In₂Mg₂Te₅ (P-3m1, trigonal) was studied in r2SCAN+rVV10, where its heat of formation equals -0.68 eV/atom.
Ge₃La₂Pd₃ (Pmmn, orthorhombic) was studied in r2SCAN, where its La 5d partial density of states at the Fermi level per eV per La atom equals 0.65, its La 4f partial density of states at the Fermi level per eV per La atom equals 0.086, its Pd 4d partial density of states at the Fermi level per eV per Pd atom equals 0.32, its Ge 4s partial density of states at the Fermi level per eV per Ge atom equals 0.036 and its Ge 4p partial density of states at the Fermi level per eV per Ge atom equals 0.49.